Calculated properties

formula	space group	functional	unit cell volume [Å³]	number of formula units Z	volume per atom [Å³]
tetragonal MgGeTeO₆	P4₂nm, No. 102	r2SCAN+rVV10	183.8	2	10.21